Simulation summary

Formula & Space group & Theory & Result \\
\hline
CaNi4AsP2 & P4/mmm, #123 & r2SCAN meta-GGA & electron occupation of the 3p subshell per phosphorus atom 4.0; P 3p-band center vs. EF (occupied states) -4.82 eV \\
GaHfTa2N2 & P63/mmc, #194 & r2SCAN meta-GGA & electron occupation of the 5d subshell per tantalum atom 3.7; Ta 5d-band center vs. EF (occupied states) -3.51 eV; electron occupation of the 2p subshell per nitrogen atom 4.1; N 2p-band center vs. EF (occupied states) -6.76 eV \\
LaRhPdSnSb & P4/nmm, #129 & r2SCAN meta-GGA & electron occupation of the 5d subshell per lanthanum atom 2.1; La 5d-band center vs. EF (occupied states) -2.34 eV; electron occupation of the 4f subshell per lanthanum atom 0.2; La 4f-band center vs. EF (occupied states) -1.83 eV; electron occupation of the 4d subshell per rhodium atom 8.4; Rh 4d-band center vs. EF (occupied states) -2.64 eV \\
BaZn2(PO4)2 & R-3 & r2SCAN meta-GGA & electron occupation of the 2p subshell per oxygen atom 5.2; oxygen 2p band centre (filled states only, valence band top at zero) -2.85 eV \\
KMnCl2F & P4/mmm, #123 & r2SCAN+U & electron occupation of the 3p subshell per potassium atom 6.0; potassium 3p band centre (filled states only, valence band top at zero) -12.24 eV; electron occupation of the 3d subshell per manganese atom 5.2; manganese 3d band centre (filled states only, valence band top at zero) -2.17 eV; electron occupation of the 3p subshell per chlorine atom 5.7; chlorine 3p band centre (filled states only, valence band top at zero) -2.18 eV \\
YPdPt2Ga2 & P-3m1, #164 & r2SCAN meta-GGA & electron occupation of the 4d subshell per yttrium atom 1.9; Y 4d-band center vs. EF (occupied states) -2.86 eV; electron occupation of the 4d subshell per palladium atom 9.3; Pd 4d-band center vs. EF (occupied states) -3.20 eV; electron occupation of the 5d subshell per platinum atom 9.0; Pt 5d-band center vs. EF (occupied states) -3.67 eV \\
Zr4CuSb7 & P4bm, #100 & r2SCAN meta-GGA & electron occupation of the 4d subshell per zirconium atom 3.2; Zr 4d-band center vs. EF (occupied states) -2.20 eV; electron occupation of the 3d subshell per copper atom 9.7; Cu 3d-band center vs. EF (occupied states) -3.41 eV; electron occupation of the 5s subshell per antimony atom 1.6; Sb 5s-band center vs. EF (occupied states) -9.53 eV \\
NaBiZnTe3 & P21/m & r2SCAN+rVV10 & electron occupation of the 6s subshell per bismuth atom 2.0; bismuth 6s band centre (filled states only, valence band top at zero) -10.40 eV; electron occupation of the 6p subshell per bismuth atom 2.5; electron occupation of the 3d subshell per zinc atom 10; zinc 3d band centre (filled states only, valence band top at zero) -6.82 eV; electron occupation of the 5s subshell per tellurium atom 1.9 \\
La5AuAl19 & I4mm, #107 & r2SCAN meta-GGA & electron occupation of the 3p subshell per aluminum atom 2.1; Al 3p-band center vs. EF (occupied states) -3.44 eV \\
Sr2CaGa & I-4, #82 & r2SCAN meta-GGA & electron occupation of the 4s subshell per gallium atom 1.7; Ga 4s-band center vs. EF (occupied states) -5.66 eV; electron occupation of the 4p subshell per gallium atom 3.6; Ga 4p-band center vs. EF (occupied states) -1.01 eV \\
LiPbScO4 & Imma, #74 & r2SCAN meta-GGA & electron occupation of the 6s subshell per lead atom 0.9; lead 6s band centre (filled states only, valence band top at zero) -6.53 eV; electron occupation of the 6p subshell per lead atom 0.9; lead 6p band centre (filled states only, valence band top at zero) -2.99 eV; electron occupation of the 3d subshell per scandium atom 1.1; scandium 3d band centre (filled states only, valence band top at zero) -2.08 eV \\
Na4Ce3SnS8 & R-3m, #166 & r2SCAN meta-GGA & electron occupation of the 5d subshell per cerium atom 1.9; electron occupation of the 5s subshell per tin atom 1.9; Sn 5s-band center vs. EF (occupied states) -4.89 eV; electron occupation of the 5p subshell per tin atom 1.6 \\
Nb12Ga3Sn & Pmmm, #47 & r2SCAN meta-GGA & electron occupation of the 5s subshell per tin atom 1.2; Sn 5s-band center vs. EF (occupied states) -8.46 eV; electron occupation of the 5p subshell per tin atom 2.8; Sn 5p-band center vs. EF (occupied states) -3.29 eV \\
K2NaBiSb2 & Ibam, #72 & r2SCAN+rVV10 & electron occupation of the 3p subshell per potassium atom 6.0; potassium 3p band centre (filled states only, valence band top at zero) -15.29 eV; electron occupation of the 6s subshell per bismuth atom 2.0; bismuth 6s band centre (filled states only, valence band top at zero) -11.11 eV; electron occupation of the 6p subshell per bismuth atom 2.9; electron occupation of the 5s subshell per antimony atom 1.8 \\
MgAg2Ga3 & Cmmm, #65 & r2SCAN meta-GGA & electron occupation of the 4d subshell per silver atom 9.8; Ag 4d-band center vs. EF (occupied states) -5.58 eV; electron occupation of the 4s subshell per gallium atom 1.4; Ga 4s-band center vs. EF (occupied states) -5.98 eV; electron occupation of the 4p subshell per gallium atom 2.3; Ga 4p-band center vs. EF (occupied states) -3.88 eV \\
NaTi2I6 & C2 & r2SCAN+U+rVV10 & electron occupation of the 3d subshell per titanium atom 2.6; titanium 3d band centre (filled states only, valence band top at zero) -1.84 eV; electron occupation of the 5p subshell per iodine atom 5.4; iodine 5p band centre (filled states only, valence band top at zero) -2.82 eV \\
La2Ni15Al2 & R-3m, #166 & r2SCAN meta-GGA & electron occupation of the 5d subshell per lanthanum atom 2.5; La 5d-band center vs. EF (occupied states) -2.82 eV; electron occupation of the 4f subshell per lanthanum atom 0.2; La 4f-band center vs. EF (occupied states) -1.83 eV; electron occupation of the 3d subshell per nickel atom 8.8; Ni 3d-band center vs. EF (occupied states) -2.02 eV \\
CdSO3 & R-3, #148 & r2SCAN meta-GGA & electron occupation of the 4d subshell per cadmium atom 10; cadmium 4d band centre (filled states only, valence band top at zero) -6.93 eV; electron occupation of the 3p subshell per sulfur atom 2.1; sulfur 3p band centre (filled states only, valence band top at zero) -5.26 eV; electron occupation of the 2p subshell per oxygen atom 5.0; oxygen 2p band centre (filled states only, valence band top at zero) -3.73 eV \\
Zr2NiGe & P21/m, #11 & r2SCAN meta-GGA & electron occupation of the 4p subshell per germanium atom 3.2; Ge 4p-band center vs. EF (occupied states) -2.89 eV \\
LiPaPd2As2 & P-3m1, #164 & r2SCAN meta-GGA & electron occupation of the 6d subshell per protactinium atom 3.1; electron occupation of the 5f subshell per protactinium atom 1.7; protactinium 5f band centre (filled states only, valence band top at zero) -1.23 eV; electron occupation of the 4d subshell per palladium atom 9.4; palladium 4d band centre (filled states only, valence band top at zero) -3.14 eV; electron occupation of the 4s subshell per arsenic atom 1.4 \\
SrCaW2O8 & I-4m2, #119 & r2SCAN meta-GGA & electron occupation of the 5d subshell per tungsten atom 3.2; tungsten 5d band centre (filled states only, valence band top at zero) -3.21 eV; electron occupation of the 2p subshell per oxygen atom 4.9; oxygen 2p band centre (filled states only, valence band top at zero) -1.63 eV \\
Eu3Rh & Pnma & r2SCAN meta-GGA & electron occupation of the 5d subshell per europium atom 1.5; Eu 5d-band center vs. EF (occupied states) -1.50 eV; electron occupation of the 4f subshell per europium atom 6.8; Eu 4f-band center vs. EF (occupied states) -0.41 eV; electron occupation of the 4d subshell per rhodium atom 8.4; Rh 4d-band center vs. EF (occupied states) -2.09 eV \\
UNi5Si3 & Pnma, #62 & r2SCAN meta-GGA & electron occupation of the 6d subshell per uranium atom 3.2; U 6d-band center vs. EF (occupied states) -3.56 eV; electron occupation of the 5f subshell per uranium atom 2.9; U 5f-band center vs. EF (occupied states) -0.86 eV; electron occupation of the 3d subshell per nickel atom 8.9; Ni 3d-band center vs. EF (occupied states) -2.40 eV \\
C11H10AgF3N6O3S & P-1, #2 & r2SCAN+rVV10 & electron occupation of the 2p subshell per fluorine atom 5.1; fluorine 2p band centre (filled states only, valence band top at zero) -6.57 eV \\
YZrGa4 & Immm, #71 & r2SCAN meta-GGA & electron occupation of the 4p subshell per gallium atom 2.3; Ga 4p-band center vs. EF (occupied states) -3.28 eV \\
C8H20I4N2Pb & P21/c, #14 & r2SCAN+rVV10 & electron occupation of the 6p subshell per lead atom 1.6; lead 6p band centre (filled states only, valence band top at zero) -3.19 eV; electron occupation of the 2p subshell per carbon atom 2.9; carbon 2p band centre (filled states only, valence band top at zero) -4.75 eV; electron occupation of the 5p subshell per iodine atom 5.5; iodine 5p band centre (filled states only, valence band top at zero) -1.24 eV \\
FrYbCuS3 & Cmcm, #63 & r2SCAN+rVV10 & electron occupation of the 5d subshell per ytterbium atom 2.1; electron occupation of the 4f subshell per ytterbium atom 13.3; Yb 4f-band center vs. EF (occupied states) -1.34 eV; electron occupation of the 3d subshell per copper atom 9.5; Cu 3d-band center vs. EF (occupied states) -2.56 eV; electron occupation of the 3p subshell per sulfur atom 4.8 \\
PaPuO6 & I4/m, #87 & r2SCAN meta-GGA & electron occupation of the 6d subshell per protactinium atom 1.4; protactinium 6d band centre (filled states only, valence band top at zero) -3.00 eV; electron occupation of the 5f subshell per protactinium atom 1.5; protactinium 5f band centre (filled states only, valence band top at zero) -1.73 eV; electron occupation of the 6d subshell per plutonium atom 1.5; plutonium 6d band centre (filled states only, valence band top at zero) -3.48 eV \\
Ni3Co3Te2O16 & Cm, #8 & r2SCAN+U & electron occupation of the 3d subshell per nickel atom 8.0; Ni 3d-band center vs. EF (occupied states) -3.91 eV; electron occupation of the 3d subshell per cobalt atom 7.1; Co 3d-band center vs. EF (occupied states) -2.55 eV; electron occupation of the 5s subshell per tellurium atom 0.7; Te 5s-band center vs. EF (occupied states) -10.52 eV \\
BaPd2Ga2 & I4/mmm & r2SCAN meta-GGA & electron occupation of the 5p subshell per barium atom 5.9; Ba 5p-band center vs. EF (occupied states) -13.62 eV; electron occupation of the 4d subshell per palladium atom 9.3; Pd 4d-band center vs. EF (occupied states) -3.29 eV; electron occupation of the 4s subshell per gallium atom 1.4; Ga 4s-band center vs. EF (occupied states) -6.26 eV \\
RaSrCl4 & P4/mmm, #123 & r2SCAN+rVV10 & electron occupation of the 3p subshell per chlorine atom 5.8; chlorine 3p band centre (filled states only, valence band top at zero) -1.04 eV \\
Lu3Al5O12 & Ia-3d, #230 & r2SCAN meta-GGA & electron occupation of the 5d subshell per lutetium atom 1.2; lutetium 5d band centre (filled states only, valence band top at zero) -2.72 eV; electron occupation of the 4f subshell per lutetium atom 14; lutetium 4f band centre (filled states only, valence band top at zero) -1.54 eV; electron occupation of the 3p subshell per aluminum atom 0.7; aluminum 3p band centre (filled states only, valence band top at zero) -3.42 eV \\